crystal  space group  case  method  result  experimental value
PtMgBa  Pnma  -  r2SCAN  magnetization M 0.00 μB per atom  -
platinum ditelluride (PtTe2)  -  freestanding sheet, two layers, parallel, Te over Te  PBE+D3(BJ)  interlayer binding energy E_b of the two sheets 0.295 J m⁻²  -
KAs4O6Br  P6/mmm  -  r²SCAN+rVV10  E_form -1.44 eV/atom  -
manganese(III) fluoride (MnF3)  C2/c  -  HSE06  max. atomic moment 3.27 μB; spontaneous magnetization 0.85 T; magnetic energy difference ΔE = E_other − E_FM (lowest-energy other order) 26 meV per magnetic atom  ordered moment = 4 μB (monoclinic, for Mn, neutron diffraction)
Cd3HgSe4  Pm  -  PET-MAD-S 1.6+D3(BJ) (machine-learned potential)  E_form -0.62 eV/atom  -
Lu4O5I2  R-3m  -  r2SCAN  atomic volume 18.0 Å^3/atom  -
BiRaO2Br  C2/m  -  r²SCAN+rVV10  magnetization M 0.00 μB per atom  -
β-cristobalite-type GeO2  I-42d  -  PBEsol  bulk modulus 27 GPa  GeO2 (rutile type, P42/mnm): bulk modulus = 250 GPa